Calculated properties

## beta-cristobalite silicon dioxide (space group I-42d)
DD-RSH-CAM results
calculated band gap: 11.10 eV
observed: SiO2 (phase not stated): band gap 9.0 eV (300 K)

## Cd3Mg3S2Te4 (space group P3m1)
PBEsol results
calculated band gap: 0.39 eV